Computed values

[r²SCAN] tetragonal Ti4MnCo3 [P4/mmm, #123]: real permittivity ε′ at 633 nm = 14, Im(ε) at 633 nm = 25
[r²SCAN] tetragonal Th3Al2C2 [I4/mmm, #139]: real permittivity ε′ at 633 nm = -0.79, Im(ε) at 633 nm = 24
[r²SCAN] tetragonal PdPtCu [I4mm, #107]: real permittivity ε′ at 633 nm = -15, Im(ε) at 633 nm = 19
[r²SCAN] tetragonal Hf2Rh2Sn [P4/mbm, #127]: real permittivity ε′ at 633 nm = 4.0, Im(ε) at 633 nm = 16
[r²SCAN] Pd2PtAs [Cmcm]: real permittivity ε′ at 633 nm = -3.5, Im(ε) at 633 nm = 19
[r²SCAN+rVV10] monoclinic Sr3InO [C2/c, #15]: real permittivity ε′ at 633 nm = -2.2, Im(ε) at 633 nm = 7.8
[r²SCAN] hexagonal Mg2Zr3Pd3 [P63/mcm, #193]: real permittivity ε′ at 633 nm = -5.3, Im(ε) at 633 nm = 21
[r²SCAN] MgNb2Rh3 [P4/mmm]: real permittivity ε′ at 633 nm = -3.4, Im(ε) at 633 nm = 32
[r²SCAN+rVV10] orthorhombic HgBiAs [Cmcm, #63]: real permittivity ε′ at 633 nm = -32, Im(ε) at 633 nm = 25
[r²SCAN] tetragonal Ti4Fe3Pt [P4/mmm, #123]: real permittivity ε′ at 633 nm = 0.12, Im(ε) at 633 nm = 20
[r²SCAN] tetragonal Mg3RhAu2 [P4/mmm, #123]: real permittivity ε′ at 633 nm = -18, Im(ε) at 633 nm = 13
[r²SCAN] orthorhombic SrMgPd2In4 [Amm2, #38]: real permittivity ε′ at 633 nm = -7.9, Im(ε) at 633 nm = 19
[r²SCAN] SrPdSn2 [R-3m]: real permittivity ε′ at 633 nm = -0.23, Im(ε) at 633 nm = 15
[r²SCAN] Ca2Ni4GaAs3 [P-4m2]: real permittivity ε′ at 633 nm = -3.0, Im(ε) at 633 nm = 12
[r²SCAN+rVV10] Sr5Cd2Sb5F [Cmcm]: real permittivity ε′ at 633 nm = 15, Im(ε) at 633 nm = 3.8
[r²SCAN] Mg4AgGa [C2/m]: real permittivity ε′ at 633 nm = -29, Im(ε) at 633 nm = 18
[r²SCAN] Au8In2Sn [Immm]: real permittivity ε′ at 633 nm = -17, Im(ε) at 633 nm = 17
[r²SCAN] rhombohedral Ca3Ag2InAl6 [R-3m, #166]: real permittivity ε′ at 633 nm = -5.1, Im(ε) at 633 nm = 21
[r²SCAN] Ti2Ta2Pt [I4/mmm]: real permittivity ε′ at 633 nm = -11, Im(ε) at 633 nm = 24
[r²SCAN] cubic Cr3P [Pm-3n, #223]: real permittivity ε′ at 633 nm = 10, Im(ε) at 633 nm = 36
[r²SCAN+rVV10] monoclinic CoPt2Se6 [C2/m, #12]: real permittivity ε′ at 633 nm = 13, Im(ε) at 633 nm = 13
[r²SCAN] monoclinic Y3CuZn3 [C2/m, #12]: real permittivity ε′ at 633 nm = -8.0, Im(ε) at 633 nm = 15
[r²SCAN] NiCuSn4 [P4/mmm]: real permittivity ε′ at 633 nm = -19, Im(ε) at 633 nm = 27
[r²SCAN] La2Nb2O5Se2 [I4/mmm]: real permittivity ε′ at 633 nm = 3.1, Im(ε) at 633 nm = 0.65
[r²SCAN] cubic Cu7Al [Fm-3m, #225]: real permittivity ε′ at 633 nm = -11, Im(ε) at 633 nm = 6.4
[r²SCAN] LaCuGe3 [P2/m]: real permittivity ε′ at 633 nm = 0.18, Im(ε) at 633 nm = 21
[r²SCAN] Zr4GaAsN2 [P-6m2]: real permittivity ε′ at 633 nm = 3.1, Im(ε) at 633 nm = 21
[r²SCAN] CaPdZnSi2 [I-4m2]: real permittivity ε′ at 633 nm = 3.0, Im(ε) at 633 nm = 10
[r²SCAN] cubic RhPdAs [F-43m, #216]: real permittivity ε′ at 633 nm = -5.5, Im(ε) at 633 nm = 14
[r²SCAN] tetragonal VNi4Pd3 [I4/mmm, #139]: real permittivity ε′ at 633 nm = -18, Im(ε) at 633 nm = 30
[r²SCAN] hexagonal Sc3Zr3CuTe2 [P-62m, #189]: real permittivity ε′ at 633 nm = 1.1, Im(ε) at 633 nm = 22
[r²SCAN] SrAgZn [C2/m]: real permittivity ε′ at 633 nm = -8.9, Im(ε) at 633 nm = 16